Simulation summary

compound & symmetry & method & result \\
\hline
Cs3Ca2CuCl9 & C2/m & r2SCAN+rVV10 shifted to the HSE06 gap & computed onset–gap separation (E_onset − E_gap) 0.19 eV; threshold energy for direct absorption of 10 per micrometer 3.75 eV; direct-transition absorption coefficient α(589 nm) 0.00 per μm; ideal PCE at 0.5 μm absorber thickness (direct transitions only) 3.2 % \\
Na4Sc3TcO8 & R-3m & r2SCAN shifted to the HSE06 gap & computed onset–gap separation (E_onset − E_gap) 0.18 eV; threshold energy for direct absorption of 10 per micrometer 2.09 eV; ideal PCE at 0.5 μm absorber thickness (direct transitions only) 10.1 % \\
Li4V2OF7 & Cm & r2SCAN+U shifted to the HSE06 gap & computed onset–gap separation (E_onset − E_gap) 0.03 eV; threshold energy for direct absorption of 10 per micrometer 1.36 eV; direct-transition absorption coefficient α(589 nm) 0.00 per μm \\
Ca2Nb3O8 & C2/m & r2SCAN shifted to the HSE06 gap & computed onset–gap separation (E_onset − E_gap) 0.28 eV; threshold energy for direct absorption of 10 per micrometer 1.56 eV; direct-transition absorption coefficient α(589 nm) 21 per μm; ideal PCE at 0.5 μm absorber thickness (direct transitions only) 24.4 % \\
NaCuThTe3 & Cmcm & r2SCAN+rVV10 shifted to the HSE06 gap & computed onset–gap separation (E_onset − E_gap) 0.33 eV; threshold energy for direct absorption of 10 per micrometer 2.63 eV; direct-transition absorption coefficient α(589 nm) 3.2 per μm; ideal PCE at 0.5 μm absorber thickness (direct transitions only) 21.8 % \\
VMoO5 & P1 & r2SCAN+U+rVV10 shifted to the HSE06 gap & computed onset–gap separation (E_onset − E_gap) 0.32 eV; threshold energy for direct absorption of 10 per micrometer 2.45 eV; direct-transition absorption coefficient α(589 nm) 0.82 per μm; ideal PCE at 0.5 μm absorber thickness (direct transitions only) 17.6 % \\
AgCrO4 & P21/c & r2SCAN shifted to the HSE06 gap & computed onset–gap separation (E_onset − E_gap) 0.04 eV; threshold energy for direct absorption of 10 per micrometer 1.70 eV; ideal PCE at 0.5 μm absorber thickness (direct transitions only) 28.1 % \\
MnSc2PuO8 & Cmmm & r2SCAN shifted to the HSE06 gap & computed onset–gap separation (E_onset − E_gap) 0.47 eV; threshold energy for direct absorption of 10 per micrometer 2.49 eV; direct-transition absorption coefficient α(589 nm) 0.23 per μm; ideal PCE at 0.5 μm absorber thickness (direct transitions only) 14.5 % \\